Simulation summary

With revTPSS, we obtain for trigonal HgMg$_2$S$_2$Te in P3m1, No. 156 a calculated band gap of 0.0 eV.